La2TeSeCl2 in Pmm2; SevenNet-0+D3(BJ) (machine-learned potential) (remark: doubtful: the cell and its end members may not have kept one structure); energy of mixing from LaSeCl and LaTeCl in the Pmmn structure 39.41 meV/atom